Simulation summary

At the r2SCAN meta-GGA level, chalcopyrite BeSiP$_2$ shows a constant-volume heat capacity at 50 K of 5.6 J/(mol K), a constant-volume heat capacity at 100 K of 24.0 J/(mol K), a constant-volume heat capacity at 200 K of 56.0 J/(mol K), a constant-volume heat capacity at 298 K of 74.4 J/(mol K), a constant-volume heat capacity at 600 K of 92.0 J/(mol K) and a constant-volume heat capacity at 1000 K of 96.8 J/(mol K).

At the r2SCAN meta-GGA level, the potassium copper gallium fluoride KCuGaF$_6$ (P2$_1$/c) shows a constant-volume heat capacity at 50 K of 46.8 J/(mol K), a constant-volume heat capacity at 100 K of 101.7 J/(mol K), a constant-volume heat capacity at 200 K of 163.8 J/(mol K), a constant-volume heat capacity at 298 K of 190.8 J/(mol K), a constant-volume heat capacity at 600 K of 215.1 J/(mol K) and a constant-volume heat capacity at 1000 K of 220.5 J/(mol K).

At the r2SCAN meta-GGA level, Sr2ZnS3 (Pnma) shows a constant-volume heat capacity at 50 K of 43.2 J/(mol K), a constant-volume heat capacity at 100 K of 93.0 J/(mol K), a constant-volume heat capacity at 200 K of 130.2 J/(mol K), a constant-volume heat capacity at 298 K of 140.4 J/(mol K), a constant-volume heat capacity at 600 K of 147.0 J/(mol K) and a constant-volume heat capacity at 1000 K of 148.8 J/(mol K).

According to r²SCAN+rVV10, Al(OH)2At·2H2O (C2/c) has a constant-volume heat capacity at 50 K of 37 J/(mol K), a constant-volume heat capacity at 100 K of 70 J/(mol K), a constant-volume heat capacity at 200 K of 128 J/(mol K), a constant-volume heat capacity at 298 K of 166 J/(mol K), a constant-volume heat capacity at 600 K of 216 J/(mol K) and a constant-volume heat capacity at 1000 K of 242 J/(mol K).

At the r²SCAN+rVV10 level, the rubidium cerium telluride RbCeTe$_2$ (R$\bar{3}$m) shows a constant-volume heat capacity at 50 K of 60.4 J/(mol K), a constant-volume heat capacity at 100 K of 86.4 J/(mol K), a constant-volume heat capacity at 200 K of 96.0 J/(mol K), a constant-volume heat capacity at 298 K of 98.0 J/(mol K), a constant-volume heat capacity at 600 K of 99.2 J/(mol K) and a constant-volume heat capacity at 1000 K of 99.6 J/(mol K).

At the r²SCAN+rVV10 level, Cu3(SeO3)2F2 (C2/m) shows a constant-volume heat capacity at 50 K of 69 J/(mol K), a constant-volume heat capacity at 100 K of 135 J/(mol K), a constant-volume heat capacity at 200 K of 212 J/(mol K), a constant-volume heat capacity at 298 K of 255 J/(mol K), a constant-volume heat capacity at 600 K of 302 J/(mol K) and a constant-volume heat capacity at 1000 K of 316 J/(mol K).

At the r2SCAN meta-GGA level, Mn$_2$P$_2$S$_7$ (C2) shows a constant-volume heat capacity at 50 K of 65 J/(mol K), a constant-volume heat capacity at 100 K of 130 J/(mol K), a constant-volume heat capacity at 200 K of 204 J/(mol K), a constant-volume heat capacity at 298 K of 234 J/(mol K), a constant-volume heat capacity at 600 K of 263 J/(mol K) and a constant-volume heat capacity at 1000 K of 270 J/(mol K).

At the r²SCAN+rVV10 level, PtSe$_2$O$_5$ (C2/c) shows a constant-volume heat capacity at 50 K of 33.6 J/(mol K), a constant-volume heat capacity at 100 K of 68.0 J/(mol K), a constant-volume heat capacity at 200 K of 120.0 J/(mol K), a constant-volume heat capacity at 298 K of 149.6 J/(mol K), a constant-volume heat capacity at 600 K of 183.2 J/(mol K) and a constant-volume heat capacity at 1000 K of 193.6 J/(mol K).

At the r2SCAN meta-GGA level, Zr3Rh4 (R-3) shows a constant-volume heat capacity at 50 K of 61.6 J/(mol K), a constant-volume heat capacity at 100 K of 124.6 J/(mol K), a constant-volume heat capacity at 200 K of 159.6 J/(mol K), a constant-volume heat capacity at 298 K of 167.3 J/(mol K), a constant-volume heat capacity at 600 K of 172.9 J/(mol K) and a constant-volume heat capacity at 1000 K of 173.6 J/(mol K).

At the r2SCAN meta-GGA level, CaScS$_2$F (P4/nmm) shows a constant-volume heat capacity at 50 K of 18.5 J/(mol K), a constant-volume heat capacity at 100 K of 59.0 J/(mol K), a constant-volume heat capacity at 200 K of 98.5 J/(mol K), a constant-volume heat capacity at 298 K of 111.5 J/(mol K), a constant-volume heat capacity at 600 K of 121.0 J/(mol K) and a constant-volume heat capacity at 1000 K of 123.5 J/(mol K).

At the r²SCAN+U level, the sodium vanadium oxide NaVO$_2$ (C2/m) shows a constant-volume heat capacity at 50 K of 5.2 J/(mol K), a constant-volume heat capacity at 100 K of 26.0 J/(mol K), a constant-volume heat capacity at 200 K of 61.6 J/(mol K), a constant-volume heat capacity at 298 K of 78.4 J/(mol K), a constant-volume heat capacity at 600 K of 93.6 J/(mol K) and a constant-volume heat capacity at 1000 K of 97.6 J/(mol K).

According to r2SCAN meta-GGA, the zinc platinum fluoride ZnPtF$_6$ (P$\bar{3}$1c) has a constant-volume heat capacity at 50 K of 31.2 J/(mol K), a constant-volume heat capacity at 100 K of 79.2 J/(mol K), a constant-volume heat capacity at 200 K of 136.0 J/(mol K), a constant-volume heat capacity at 298 K of 163.2 J/(mol K), a constant-volume heat capacity at 600 K of 188.8 J/(mol K) and a constant-volume heat capacity at 1000 K of 195.2 J/(mol K).

At the r²SCAN+rVV10 level, Am$_4$OBr$_6$ (P6$_3$mc) shows a constant-volume heat capacity at 50 K of 153 J/(mol K), a constant-volume heat capacity at 100 K of 221 J/(mol K), a constant-volume heat capacity at 200 K of 255 J/(mol K), a constant-volume heat capacity at 298 K of 265 J/(mol K), a constant-volume heat capacity at 600 K of 272 J/(mol K) and a constant-volume heat capacity at 1000 K of 274 J/(mol K).

At the r²SCAN+rVV10 level, ordered Sc$_2$Te$_{2.5}$S$_{0.5}$ (C2/m) shows a constant-volume heat capacity at 50 K of 46.5 J/(mol K), a constant-volume heat capacity at 100 K of 87.5 J/(mol K), a constant-volume heat capacity at 200 K of 112.5 J/(mol K), a constant-volume heat capacity at 298 K of 119.0 J/(mol K), a constant-volume heat capacity at 600 K of 123.5 J/(mol K) and a constant-volume heat capacity at 1000 K of 124.0 J/(mol K).

At the r2SCAN meta-GGA level, Ba2PtH6 (Cmce) shows a constant-volume heat capacity at 50 K of 50.4 J/(mol K), a constant-volume heat capacity at 100 K of 69.3 J/(mol K), a constant-volume heat capacity at 200 K of 92.7 J/(mol K), a constant-volume heat capacity at 298 K of 119.7 J/(mol K), a constant-volume heat capacity at 600 K of 172.8 J/(mol K) and a constant-volume heat capacity at 1000 K of 199.8 J/(mol K).

According to r2SCAN meta-GGA, CeN (cerium nitride) (Fm$\bar{3}$m) has a constant-volume heat capacity at 50 K of 9.4 J/(mol K), a constant-volume heat capacity at 100 K of 25.4 J/(mol K), a constant-volume heat capacity at 200 K of 40.6 J/(mol K), a constant-volume heat capacity at 298 K of 45.2 J/(mol K), a constant-volume heat capacity at 600 K of 48.6 J/(mol K) and a constant-volume heat capacity at 1000 K of 49.4 J/(mol K). Experimentally, CeN (Fm-3m) has a heat capacity of 46.4 J/(mol K) (298 K).

At the r²SCAN+rVV10 level, the calcium manganese selenide Ca$_5$MnSe$_6$ (C2/m) shows a constant-volume heat capacity at 50 K of 96 J/(mol K), a constant-volume heat capacity at 100 K of 205 J/(mol K), a constant-volume heat capacity at 200 K of 270 J/(mol K), a constant-volume heat capacity at 298 K of 286 J/(mol K), a constant-volume heat capacity at 600 K of 295 J/(mol K) and a constant-volume heat capacity at 1000 K of 298 J/(mol K).

At the r2SCAN meta-GGA level, La$_3$Pt$_4$Zn$_4$ intermetallic (Immm) shows a constant-volume heat capacity at 50 K of 141 J/(mol K), a constant-volume heat capacity at 100 K of 223 J/(mol K), a constant-volume heat capacity at 200 K of 260 J/(mol K), a constant-volume heat capacity at 298 K of 267 J/(mol K), a constant-volume heat capacity at 600 K of 273 J/(mol K) and a constant-volume heat capacity at 1000 K of 274 J/(mol K).

According to r2SCAN meta-GGA, the hafnium antimonide HfSb (P2$_1$3) has a constant-volume heat capacity at 50 K of 19.8 J/(mol K), a constant-volume heat capacity at 100 K of 37.8 J/(mol K), a constant-volume heat capacity at 200 K of 46.4 J/(mol K), a constant-volume heat capacity at 298 K of 48.2 J/(mol K), a constant-volume heat capacity at 600 K of 49.4 J/(mol K) and a constant-volume heat capacity at 1000 K of 49.8 J/(mol K).

According to r2SCAN meta-GGA, Na2SrV4O12 (P4/nbm) has a constant-volume heat capacity at 50 K of 70 J/(mol K), a constant-volume heat capacity at 100 K of 177 J/(mol K), a constant-volume heat capacity at 200 K of 293 J/(mol K), a constant-volume heat capacity at 298 K of 353 J/(mol K), a constant-volume heat capacity at 600 K of 429 J/(mol K) and a constant-volume heat capacity at 1000 K of 456 J/(mol K).

At the r2SCAN meta-GGA level, WC-type zirconium monotelluride (ZrTe) shows a constant-volume heat capacity at 50 K of 14.6 J/(mol K), a constant-volume heat capacity at 100 K of 33.8 J/(mol K), a constant-volume heat capacity at 200 K of 44.8 J/(mol K), a constant-volume heat capacity at 298 K of 47.6 J/(mol K), a constant-volume heat capacity at 600 K of 49.2 J/(mol K) and a constant-volume heat capacity at 1000 K of 49.6 J/(mol K).

According to r²SCAN+rVV10, the potassium bismuth hafnium selenide K$_3$Bi$_3$HfSe$_8$ (R$\bar{3}$m) has a constant-volume heat capacity at 50 K of 176 J/(mol K), a constant-volume heat capacity at 100 K of 297 J/(mol K), a constant-volume heat capacity at 200 K of 351 J/(mol K), a constant-volume heat capacity at 298 K of 363 J/(mol K), a constant-volume heat capacity at 600 K of 372 J/(mol K) and a constant-volume heat capacity at 1000 K of 374 J/(mol K).

According to r²SCAN+rVV10, the barium magnesium bismuth fluoride BaMgBiF (P4/nmm) has a constant-volume heat capacity at 50 K of 38.0 J/(mol K), a constant-volume heat capacity at 100 K of 68.4 J/(mol K), a constant-volume heat capacity at 200 K of 89.2 J/(mol K), a constant-volume heat capacity at 298 K of 94.8 J/(mol K), a constant-volume heat capacity at 600 K of 98.4 J/(mol K) and a constant-volume heat capacity at 1000 K of 99.2 J/(mol K).

According to r2SCAN meta-GGA, delta-strontium metasilicate (SrSiO3) has a constant-volume heat capacity at 50 K of 16.0 J/(mol K), a constant-volume heat capacity at 100 K of 38.5 J/(mol K), a constant-volume heat capacity at 200 K of 68.5 J/(mol K), a constant-volume heat capacity at 298 K of 86.5 J/(mol K), a constant-volume heat capacity at 600 K of 110.5 J/(mol K) and a constant-volume heat capacity at 1000 K of 119.0 J/(mol K). As measured, SrSiO3 (C2/c) has a heat capacity of 88.5 J/(mol K) (298 K).

According to r2SCAN meta-GGA, ZrCuSn$_2$ intermetallic (P4/nmm) has a constant-volume heat capacity at 50 K of 38.0 J/(mol K), a constant-volume heat capacity at 100 K of 73.2 J/(mol K), a constant-volume heat capacity at 200 K of 92.0 J/(mol K), a constant-volume heat capacity at 298 K of 96.0 J/(mol K), a constant-volume heat capacity at 600 K of 98.8 J/(mol K) and a constant-volume heat capacity at 1000 K of 99.6 J/(mol K).

At the r²SCAN+rVV10 level, ordered Hg$_{0.5}$Cd$_{0.5}$Se (R3m) shows a constant-volume heat capacity at 50 K of 24.6 J/(mol K), a constant-volume heat capacity at 100 K of 38.8 J/(mol K), a constant-volume heat capacity at 200 K of 46.6 J/(mol K), a constant-volume heat capacity at 298 K of 48.4 J/(mol K), a constant-volume heat capacity at 600 K of 49.4 J/(mol K) and a constant-volume heat capacity at 1000 K of 49.8 J/(mol K).

According to r²SCAN+U, the manganese scandium indium fluoride MnScInF$_6$ (P312) has a constant-volume heat capacity at 50 K of 64.8 J/(mol K), a constant-volume heat capacity at 100 K of 115.2 J/(mol K), a constant-volume heat capacity at 200 K of 173.7 J/(mol K), a constant-volume heat capacity at 298 K of 197.1 J/(mol K), a constant-volume heat capacity at 600 K of 216.9 J/(mol K) and a constant-volume heat capacity at 1000 K of 221.4 J/(mol K).

At the r²SCAN+U level, Li3Fe2(PO4)3 (R-3) shows a constant-volume heat capacity at 50 K of 34 J/(mol K), a constant-volume heat capacity at 100 K of 118 J/(mol K), a constant-volume heat capacity at 200 K of 250 J/(mol K), a constant-volume heat capacity at 298 K of 328 J/(mol K), a constant-volume heat capacity at 600 K of 434 J/(mol K) and a constant-volume heat capacity at 1000 K of 472 J/(mol K).

According to r2SCAN meta-GGA, the barium yttrium platinum oxide BaY$_2$PtO$_5$ (P4/mbm) has a constant-volume heat capacity at 50 K of 41.4 J/(mol K), a constant-volume heat capacity at 100 K of 99.0 J/(mol K), a constant-volume heat capacity at 200 K of 159.3 J/(mol K), a constant-volume heat capacity at 298 K of 186.3 J/(mol K), a constant-volume heat capacity at 600 K of 213.3 J/(mol K) and a constant-volume heat capacity at 1000 K of 220.5 J/(mol K).

According to r²SCAN+U, Mo$_2$Si$_4$O$_7$(PO$_4$)$_4$ (P$\bar{1}$) has a constant-volume heat capacity at 50 K of 79 J/(mol K), a constant-volume heat capacity at 100 K of 201 J/(mol K), a constant-volume heat capacity at 200 K of 389 J/(mol K), a constant-volume heat capacity at 298 K of 508 J/(mol K), a constant-volume heat capacity at 600 K of 693 J/(mol K) and a constant-volume heat capacity at 1000 K of 769 J/(mol K).

According to r²SCAN+rVV10, rock-salt RbCl (Fm-3m) has a constant-volume heat capacity at 50 K of 27.4 J/(mol K), a constant-volume heat capacity at 100 K of 41.8 J/(mol K), a constant-volume heat capacity at 200 K of 47.6 J/(mol K), a constant-volume heat capacity at 298 K of 48.8 J/(mol K), a constant-volume heat capacity at 600 K of 49.6 J/(mol K) and a constant-volume heat capacity at 1000 K of 49.8 J/(mol K). In experiments on it, the heat capacity is 52.41 J/(mol K) (298 K).

According to r2SCAN meta-GGA, the hafnium manganese silicide HfMnSi (Pnma) has a constant-volume heat capacity at 50 K of 13.8 J/(mol K), a constant-volume heat capacity at 100 K of 36.6 J/(mol K), a constant-volume heat capacity at 200 K of 59.1 J/(mol K), a constant-volume heat capacity at 298 K of 66.9 J/(mol K), a constant-volume heat capacity at 600 K of 72.6 J/(mol K) and a constant-volume heat capacity at 1000 K of 74.1 J/(mol K).